HNa2O5PZn (P21/c) by r²SCAN => magnetic moment per formula unit 0.00 μB
Ca2Pd6Si (R-3m) by r²SCAN => net magnetic moment 0.00 μB per formula unit